Computed values

crystal	space group	method	result
Co-Ni-Cu compound CoNi3Cu3	R3m	EAM (force field)	cell volume (hexagonal axes) 237.8 Å³; number of formula units Z 3
Mo2ZrSnS8	Amm2	rVV10	cell volume 1010 Å³; number of formula units Z 4
Zn2STe	P-4m2	MACE-MPA-0 (machine-learned potential)	cell volume (4 atoms) 99.47 Å³
SnC8Si3	P3m1	PBEsol	cell volume 115.5 Å³; number of formula units Z 1